We ran r2SCANh on Lu12 Nb1 O28 Sb3 in C2/m, no. 12 and found that its unit cell volume (Z = 2) is 1104 Å³.
We ran r2SCAN on In2 La2 Pd1 Pt3 in P3m1, no. 156 and found that its unit cell volume is 176.6 Å³ and its number of atoms in the cell is 8.
We ran AM05 on Y3Ga in Pm-3m and found that its unit cell volume is 102.1 Å³ and its number of atoms in the cell is 4.
We ran N12 on CaZnSSe in P-4m2 and found that its unit cell volume (Z = 2) is 207.1 Å³.
We ran r2SCAN on Ag1 Zn4 in Immm, no. 71 and found that its unit cell volume (Z = 2) is 148.2 Å³.
We ran r2SCAN on Ag4 C2 O1 S5 in P1, no. 1 and found that its unit cell volume (12 atoms) is 242.3 Å³.
We ran PBEsol on Al1 As1 Ga3 P3 in Cm, no. 8 and found that its unit cell volume (16 atoms) is 332.7 Å³.
When anticotunnite Mg2Si is calculated with r2SCAN, the unit cell volume is 234.6 Å³ and the number of atoms in the cell is 12.
We ran PBEsol on Ge1 Sc2 in P6_3/mmc, no. 194 and found that its unit cell volume is 113.8 Å³ and its number of formula units Z is 2.
When Ba1 Hf1 O6 Sr1 Ti1 in Cm, no. 8 is calculated with PBE, the unit cell volume (20 atoms) is 272.5 Å³ and the volume per atom is 13.62 Å³.
When Ge1 Lu1 Nb1 O8 Si1 in I-4m2, no. 119 is calculated with r2SCAN, the unit cell volume is 270.2 Å³ and the number of atoms in the cell is 24.
When Ag1 Al1 Hf1 Ni1 in P6_3mc, no. 186 is calculated with SOGGA, the unit cell volume (Z = 2) is 126.0 Å³.